1. AgIn2SbTe2 in Cmc21, Te on Sb's site, in the growth that favours it most: r²SCAN+rVV10 with HSE06 band edges (remark: further charges may be stable) formation energy with Fermi level at valence band top (charge +1) -0.29 eV, formation energy with Fermi level at valence band top (charge -1) 0.55 eV
2. tetragonal Zn2TeSe in I-42d, vacancy on the tellurium sublattice: DD-RSH-CAM transition level above valence band (+2/0) 1.36 eV, transition level below conduction band (+2/0) 1.44 eV, transition level above valence band (0/-2) 2.15 eV, transition level below conduction band (0/-2) 0.65 eV
3. monoclinic Pb2Ti4O9F2 in C2/m: DFT (r2SCAN) shear modulus 60.6 GPa, Young's modulus 157 GPa, Poisson ratio 0.30, density 6.18 g/cm³, hydrostatic bulk modulus 124 GPa, universal anisotropy index 0.46
4. Fr2TlYbF6 in Fm-3m: DFT (r2SCAN) formation energy -3.21 eV/atom
5. a-Se0.65Te0.27Ge0.08: r²SCAN+rVV10 (remark: a learned potential made the glass; this method failed its lab check; its conductivities tend to be low) Allen-Feldman thermal conductivity (600 K) 0.131 W/(m K)
6. tetragonal Hf3RhZn2 in P4/mmm: DFT (r2SCAN) (remark: metallic, and in good metals electrons carry most of the heat) bulk over shear modulus 2.99, longitudinal sound speed 4.12 km/s, transverse sound speed 1.98 km/s, mean sound speed 2.23 km/s, Debye temperature 256 K, minimum lattice thermal conductivity 0.67 W/(m K)
7. CsNiCr2O8 in P-1: r²SCAN+U formation energy -1.61 eV/atom
8. trigonal Pb3SeTe2 in P-3m1: DFT (LDA) formation energy -0.41 eV/atom